Simulation summary

InHfCu2 (Fm-3m) by r2SCAN → shear modulus 56.6 GPa, Young's modulus 149 GPa, Poisson ratio 0.32, density 10.9 g/cm³, hydrostatic bulk modulus 137 GPa, universal anisotropy index 1.1
AgCaGe (Pnma) by r2SCAN → shear modulus 36.3 GPa, Young's modulus 91.4 GPa, Poisson ratio 0.26, density 5.70 g/cm³, hydrostatic bulk modulus 61.4 GPa, universal anisotropy index 0.29